Calculated properties

| formula | space group | system | method | work of adhesion to Mg(0001) by r2SCAN+rVV10 [J/m²] | wetting ratio with Mg(0001) by r2SCAN+rVV10 | energy of the interface with Mg(0001) by r2SCAN+rVV10 [J/m²] |
|---|---|---|---|---|---|---|
| Ta6CN2 | P-31m, No. 162 | partner: Mg(0001) | r²SCAN+rVV10 | 2.36 | 1.67 | 0.87 |